Computed values

| compound | symmetry | system | method | electronic dielectric constant supplied to AMSET |
|---|---|---|---|---|
| monoclinic ordered CdSnSb0.5P1.5 | #5 | - | perturbation theory (r2SCAN) | 12.5 |
| tetragonal Al2CuAgTe4 | #121 | temperature: 600, bands: hse06, carriers: electrons, doping: 19 | perturbation theory (r2SCAN) | 8.2 |
| orthorhombic CdAg2GeS4 | #33 | - | perturbation theory (r2SCAN) | 6.3 |